Simulation summary

r2SCAN+U gives GaAs₃O₉ in C2/c, monoclinic a B_0 of 64 GPa.
r2SCAN predicts that Zr₂Ni₃Al in P6₃/mmc, hexagonal (remark: metallic, and in good metals electrons carry most of the heat) has a Pugh's ratio B/G of 2.14, a longitudinal acoustic velocity of 5.92 km s⁻¹, a S-wave velocity V_S of 3.18 km s⁻¹, a v_m of 3.55 km s⁻¹, a Debye temperature of 433 K and a κ_min of 1.1 W/mK.
r2SCAN predicts that CaMgIn₂ in P4/mmm, tetragonal has a calculated band-gap energy of 0.00 eV.
GFN1-xTB (tight binding) gives In₃PAs₂ in Pmm2, orthorhombic a V/N of 27.5 Å^3/atom.
r2SCAN gives Sc₁₀PdAg₃ in P6₃/mmc, hexagonal an interband contribution to ε_2 at 0.5 eV of 58, an interband contribution to ε_2 at 0.75 eV of 49, an interband contribution to ε_2 at 1 eV of 36, an interband contribution to ε_2 at 1.25 eV of 28, an interband contribution to ε_2 at 1.5 eV of 28 and an interband contribution to ε_2 at 2 eV of 19.
r2SCAN+D4 predicts that Li₁₂As₂BiP in Imm2, orthorhombic (-2.4% uniaxial strain along [010]) has an electron effective mass of 0.29 m_0.
PBEsol+DMFT predicts that FeGa₄Al in I4/mcm, tetragonal (+1% uniaxial strain along [110]) has a largest lasting magnetic moment of any d shell in the paramagnetic regime of 0.490 μB, a largest instantaneous d-electron local moment of 1.726 μB and a quasiparticle mass renormalization of 1.406.
r2SCAN predicts that CeOs4B4 in P42/n has a magnetic moment of 0.00 μB/atom.
HSE06 gives Zn₂Sn₂AsP₃ in C2, monoclinic a V/N of 23.4 Å^3/atom.
r2SCAN predicts that LiSmSn in P6₃mc, hexagonal has a rigidity modulus of 44.4 GPa, a Young's modulus of 105 GPa, a lateral contraction ratio ν of 0.18, a mass density of 6.27 g cm⁻³, a modulus of hydrostatic compression of 54.5 GPa and a universal anisotropy factor A_U of 0.10.
r2SCAN+rVV10 gives La5Ga2Bi2 in Cmce a magnitude of the Bi quadrupole coupling constant of 110 MHz and a max. NQR freq. (Bi) of 17.9 MHz.
r2SCAN predicts that TiGe₂O₆ in C2/c, monoclinic has a rigidity modulus of 54.3 GPa, a Young's modulus of 137 GPa, a lateral contraction ratio ν of 0.26, a mass density of 4.15 g cm⁻³, a modulus of hydrostatic compression of 95.4 GPa and a universal anisotropy factor A_U of 0.15.
r2SCAN gives Li₃Mg₂PdO₆ in C2/m, monoclinic a V_zz at the Mg nucleus of 0.31 ×10²¹ V/m², an asymmetry parameter of the electric field gradient at Mg of 0.04, a magnitude of the Mg quadrupole coupling constant of 1.51 MHz and a max. NQR freq. (Mg) of 0.453 MHz.
r2SCAN predicts that NaYSiO₄ (sodium yttrium orthosilicate) in Pnma, orthorhombic has a wavenumber ν̃ of the most intense IR line of 800 cm-1, a highest infrared intensity among the vibrational modes of 807 km/mol, a sum of IR intensities of 4640 km/mol and a largest ω_LO among the polar modes of 1060 cm-1.
r2SCAN+rVV10 gives C₁₅H₁₆O₃S in Pc, monoclinic an electron effective mass along [010] of 1.3 m_0 and a m_e*[001] of 9.1 m_0.
r2SCAN predicts that Li₂CdTiO₄ in I4̄2m, tetragonal has a ΔE_f of -2.40 eV per atom.
HSE06 gives Se on N's site in amorphous Si2N2O (mean over sites) (remark: this method missed its lab check in oxides; a learned potential made the glass; only 2 of 6 sites gave a value) an ε_vert(+1→0) − E_VBM of 3.83 eV and an unrelaxed charge transition level, energy below E_CBM, +1 → 0 in the +1 geometry of 0.65 eV.
r2SCAN gives MnCoPt₂ in P4/mmm, tetragonal (remark: metallic, and in good metals electrons carry most of the heat) a Pugh's ratio B/G of 2.13, a longitudinal acoustic velocity of 4.58 km s⁻¹, a S-wave velocity V_S of 2.46 km s⁻¹, a v_m of 2.75 km s⁻¹, a Debye temperature of 339 K and a κ_min of 0.91 W/mK.
r2SCAN+rVV10 gives the (001) surface plane of ZrP₂S₈ in P4̄n2, tetragonal (a half layer of S termination above P, from the bulk band edges) a valence band maximum below the vacuum level of 6.14 eV.
r2SCAN gives weberite-type Gd₃NbO₇ in C222₁, orthorhombic a hole effective mass along the a axis of 1.3 m_0, a hole effective mass along b of 3.0 m_0 and a m_h* along c of 4.3 m_0.
HSE06 predicts that CaSiP₂ in I4̄2d, tetragonal has a calculated min. direct gap of 2.16 eV.
r2SCAN+rVV10 gives CsRbAg₂HfSe₄ in P2, monoclinic a magnitude of the Rb quadrupole coupling constant of 7.71 MHz, a max. NQR freq. (Rb) of 4.16 MHz, a V_zz at the Hf nucleus of -2.12 ×10²¹ V/m², an asymmetry parameter of the electric field gradient at Hf of 0.09, a magnitude of the Hf quadrupole coupling constant of 173 MHz and a max. NQR freq. (Hf) of 37.0 MHz.
r2SCAN predicts that CsHfON in Pca2₁, orthorhombic has an electron density-of-states effective mass of 3.2 m_0, a conduction-band effective DOS at 300 K of 1.4e+20 per cm³, a spacing of the two lowest CBs of 0.01 eV, a valence-band hole effective mass of 4.3 m_0, a hole density-of-states effective mass of 5.7 m_0 and a 300 K effective density of valence-band states N_V of 3.4e+20 per cm³.
PBE0 gives Cd₄SSeTe₂ in P4̄2m, tetragonal a calculated band-gap energy of 1.96 eV.
TM gives In₃B₂NAs₄ in Imm2, orthorhombic (remark: doubtful: it includes the strain energy of another functional's geometry) a ΔE_f of 0.34 eV per atom.
LDA predicts that a neutral copper-on-arsenic antisite defect in CsCuAs in C2/m, monoclinic (36-atom cell, from the pure elements) (remark: doubtful: it includes the strain energy of another functional's geometry) has a formation enthalpy of 2.00 eV.
r2SCAN+SOC predicts that electrons in La2YSbO7 in Imma has a Seebeck coefficient at 600 K and a carrier concentration of 1e+18 cm⁻³ of -507 μV K⁻¹, a Seebeck coefficient at 600 K and a carrier concentration of 1e+19 cm⁻³ of -311 μV K⁻¹, a Seebeck coefficient at 600 K and a carrier concentration of 1e+20 cm⁻³ of -135 μV K⁻¹ and a Seebeck coefficient at 600 K and a carrier concentration of 1e+21 cm⁻³ of -34 μV K⁻¹.
HISS predicts that the (010) surface plane of CuZn₃Ga in Cmcm, orthorhombic (17.2 Å film) has an electronic DOS in a window of about ±0.2 eV centered on the Fermi energy of 0.208 states/eV per atom.
r2SCAN predicts that the (11-20) surface of LiUO3 in R3c (8.1 Å film) has a magnetic moment of 0.20 μB/atom.
r2SCAN gives SrPd₂As₂ in I4/mmm, tetragonal a V/N of 19.9 Å^3/atom.
r2SCAN+U gives EuCoP₂O₇ in P1̄, triclinic a V/N of 11.8 Å^3/atom.
r2SCAN+U shifted to the HSE06 gap predicts that CaNi₂O₄ in P2/c, monoclinic has a calculated optical absorption onset relative to E_g of 0.22 eV, a direct absorption edge (α = 10 μm⁻¹) of 2.77 eV, an α_direct at λ = 589 nm of 0.00 per μm and a theoretical maximum power conversion efficiency of a 0.5 μm thick solar cell from direct absorption of 13.3 %.